Q: What does DFT-HSE06 give for AgCuI2 [P-4m2]?
A: The volume of the unit cell is 128.2 Å³, the number of formula units Z is 1 and the volume per atom is 32.06 Å³.